TlZnCl$_{4}$ (space group P1, triclinic)
functional: rev-vdW-DF2
volume of the conventional unit cell: 315.1 Å³
number of atoms in the cell: 12

Pd6Ag2B (space group Fm-3m)
functional: DFT (r2SCAN)
volume of the conventional unit cell (36 atoms): 530.6 Å³
volume per atom: 14.74 Å³

Y$_{6}$RuIr$_{5}$ (space group Immm, orthorhombic)
functional: DFT (r2SCAN)
volume of the conventional unit cell: 476.2 Å³
number of atoms in the cell: 24
volume per atom: 19.84 Å³

PbSiBi$_{2}$ (space group P3m1, trigonal)
functional: DFT (PBE)
volume of the conventional unit cell: 119.7 Å³
number of atoms in the cell: 4
volume per atom: 29.92 Å³

In$_{6}$Ga$_{2}$PtO$_{8}$ (space group Fm$\bar{3}$m, cubic)
functional: DFT (r2SCAN)
volume of the conventional unit cell: 1009 Å³
number of atoms in the cell: 68
volume per atom: 14.84 Å³

Sr$_{3}$Ti$_{2}$O$_{6}$ (space group I4/mmm, tetragonal)
functional: DFT (PBEsol)
volume of the conventional unit cell (Z = 2): 300.6 Å³

Y2Sc3Ni3 (space group Pbcm)
functional: DFT (r2SCAN)
volume of the conventional unit cell (32 atoms): 649.6 Å³

rock-salt VN
functional: DFT (LDA)
volume of the conventional unit cell (8 atoms): 66.22 Å³

Li$_{3}$MnFe$_{2}$(BO$_{3}$)$_{3}$ (space group P1, triclinic)
functional: r²SCAN+U
volume of the conventional unit cell (Z = 1): 177.7 Å³

NiH$_{3}$ (space group Pm$\bar{3}$m, cubic)
functional: DFT (PBEsol)
volume of the conventional unit cell: 18.30 Å³
number of atoms in the cell: 4

ordered Si$_{0.5}$Ge$_{0.5}$ (space group R3m, rhombohedral)
functional: DFT (PBE)
volume of the conventional unit cell (hexagonal axes, 30 atoms): 671.9 Å³

NaMgAs (space group P4/nmm, tetragonal)
functional: PET-OMat-S (machine-learned potential)
volume of the conventional unit cell (6 atoms): 140.5 Å³
volume per atom: 23.42 Å³

Au$_{2}$I$_{4}$BrCl (space group Pm, monoclinic)
functional: DFT (PBEsol)
volume of the conventional unit cell: 279.4 Å³
number of formula units Z: 1

Cu$_{2}$CdPbS$_{3}$Te (space group Cm, monoclinic)
functional: HISS
volume of the conventional unit cell (Z = 2): 381.6 Å³
volume per atom: 23.85 Å³

B1 DyAs
functional: HSE06+D3
volume of the conventional unit cell: 185.4 Å³
number of atoms in the cell: 8

BaBe2As2 (space group I4/mcm)
functional: DFT (r2SCAN)
volume of the conventional unit cell (Z = 4): 474.0 Å³

ScTe (space group P$\bar{6}$m2, hexagonal)
functional: hybrid DFT (HSE06)
volume of the conventional unit cell (Z = 1): 50.25 Å³
volume per atom: 25.13 Å³

Li$_{2}$ThP$_{2}$ (space group P$\bar{3}$m1, trigonal)
functional: r²SCAN+rVV10
volume of the conventional unit cell: 103.0 Å³
number of formula units Z: 1
volume per atom: 20.59 Å³

Ca$_{2}$Mg$_{2}$SiGe (space group Pmn2$_{1}$, orthorhombic)
functional: hybrid DFT (HSE06)
volume of the conventional unit cell: 276.6 Å³
number of formula units Z: 2

SnGeTiO$_{6}$ (space group P312, trigonal)
functional: LAK
volume of the conventional unit cell (Z = 1): 96.21 Å³
volume per atom: 10.69 Å³

Rb$_{2}$NiOs$_{3}$O$_{12}$ (space group C2, monoclinic)
functional: DFT (r2SCAN)
volume of the conventional unit cell: 510.8 Å³
number of formula units Z: 2

Sr3Pt (space group P6322)
functional: hybrid DFT (HSE06)
volume of the conventional unit cell (8 atoms): 342.9 Å³

Sr$_{2}$MgBi$_{2}$ (space group Cmc2$_{1}$, orthorhombic)
functional: DFT (r2SCAN)
volume of the conventional unit cell (Z = 4): 719.2 Å³

TaFeGa$_{5}$ (space group P4/mmm, tetragonal)
functional: PET-OMat-S (machine-learned potential)
volume of the conventional unit cell: 110.2 Å³
number of formula units Z: 1

Ta$_{3}$W (space group Cmcm, orthorhombic)
functional: MS-B86bl
volume of the conventional unit cell: 274.6 Å³
number of formula units Z: 4
volume per atom: 17.16 Å³

TlYZrS$_{6}$ (space group Pmmm, orthorhombic)
functional: r²SCAN+rVV10
volume of the conventional unit cell (18 atoms): 413.6 Å³

Tl23Cu8MoBr48 (space group P-1)
functional: r²SCAN+U+rVV10
volume of the conventional unit cell: 2350 Å³
number of formula units Z: 1

Mg$_{17}$Ni$_{8}$Al$_{8}$SiO$_{17}$ (space group P4/mmm, tetragonal)
functional: DFT (r2SCAN)
volume of the conventional unit cell: 519.7 Å³
number of formula units Z: 1
volume per atom: 10.19 Å³

MnTi$_{2}$Te$_{6}$ (space group P$\bar{3}$m1, trigonal)
functional: r²SCAN+rVV10
volume of the conventional unit cell (Z = 1): 245.2 Å³

n = 2 Ruddlesden–Popper Sr$_{3}$Ti$_{2}$O$_{7}$
functional: r²SCAN+rVV10
volume of the conventional unit cell (24 atoms): 307.2 Å³

LiSrIn$_{2}$Br$_{5}$ (space group Cmc2$_{1}$, orthorhombic)
functional: r²SCAN+rVV10
volume of the conventional unit cell: 1125 Å³
number of formula units Z: 4

Ba3Si6N2O12 (space group P-3)
functional: DFT (r2SCAN)
volume of the conventional unit cell (Z = 1): 317.7 Å³